formula; symmetry; case; functional; N(E) within ~0.4 eV of EF [states/eV per atom]; DOS spin polarization near EF [%]; cell spin magnetic moment [μ_B]; max. atomic spin moment ms [μ_B]
Mn3Si; Fm-3m; Ir substituting for Mn (next to 8 Mn), 8.33% Ir; r²SCAN; 0.644; 8.89; 29.47; 3.271